Computed values

r2SCAN predicts that CuLa<sub>4</sub>O<sub>7</sub> (space group C2/m) has a shortest distance from La to its first shell of neighbours of 2.284 Å and a longest distance from La to its first shell of neighbours of 2.876 Å.